DFT results

chromium rhenium oxide Cr3ReO8 [No. 10]; r2SCAN; conventional cell volume 120.0 Å³; number of formula units Z 1
lead titanium oxide PbTiO4 [No. 65]; SevenNet-0+D3(BJ) (machine-learned potential); conventional cell volume (12 atoms) 147.6 Å³
strontium silver phosphide Sr2AgP [No. 166]; r2SCAN; conventional cell volume (hexagonal axes, 12 atoms) 396.4 Å³
TaZrSiGe [No. 25]; PET-OMat-S (machine-learned potential); conventional cell volume 141.3 Å³; number of atoms in the cell 8